{"compound": "Co₃PtNi₄", "space_group": "Cm", "method": "EAM (force field)", "mean atomic volume [Å3/atom]": 11.3}